Simulation summary

Task: estimate the r2SCAN, harmonic result for Nb3B4 in Immm.
Answer: vibrational entropy at 298 K by r2SCAN 99.4 J/(mol K), highest phonon at Γ without the LO shift by r2SCAN 746 cm⁻¹, most imaginary phonon (negative, or 0 if there is none) by r2SCAN 0 cm⁻¹, lowest optical phonon at Γ (negative if imaginary) by r2SCAN 197 cm⁻¹, mean phonon frequency by r2SCAN 432 cm⁻¹ and zero-point energy by r2SCAN 80.4 meV per atom

Task: estimate the r2SCAN, harmonic result for In3GaN4 in Cm.
Answer: vibrational entropy at 298 K by r2SCAN 168.0 J/(mol K), highest phonon at Γ without the LO shift by r2SCAN 618 cm⁻¹, most imaginary phonon (negative, or 0 if there is none) by r2SCAN 0 cm⁻¹, lowest optical phonon at Γ (negative if imaginary) by r2SCAN 90 cm⁻¹, mean phonon frequency by r2SCAN 351 cm⁻¹ and zero-point energy by r2SCAN 65.2 meV per atom